Simulation summary

## HSi2O3Br (P1), compare: mixture
BEEF-vdW results
BEEF-vdW formation energy: -1.927 eV atom⁻¹
σ(ΔEf) over the BEEF-vdW ensemble: 0.154 eV atom⁻¹
spread in the energy relative to the mixture of competing phases: 7 meV per atom
proportion of ensemble members predicting it to be more stable than the competing-phase mixture: 0.0 %

## BaNiSn3 (No. 107), compare: mixture
BEEF-vdW results
BEEF-vdW formation energy: -0.462 eV atom⁻¹
σ(ΔEf) over the BEEF-vdW ensemble: 0.095 eV atom⁻¹
spread in the energy relative to the mixture of competing phases: 47 meV per atom
proportion of ensemble members predicting it to be more stable than the competing-phase mixture: 68 %

## BaRu2Sb2 (No. 139), compare: mixture
BEEF-vdW results
BEEF-vdW formation energy: -0.417 eV atom⁻¹
σ(ΔEf) over the BEEF-vdW ensemble: 0.101 eV atom⁻¹
spread in the energy relative to the mixture of competing phases: 59 meV per atom
proportion of ensemble members predicting it to be more stable than the competing-phase mixture: 18 %

## Na3SrPd (No. 63), compare: mixture
BEEF-vdW results
BEEF-vdW formation energy: -0.247 eV atom⁻¹
σ(ΔEf) over the BEEF-vdW ensemble: 0.083 eV atom⁻¹
spread in the energy relative to the mixture of competing phases: 10 meV per atom
proportion of ensemble members predicting it to be more stable than the competing-phase mixture: 1 %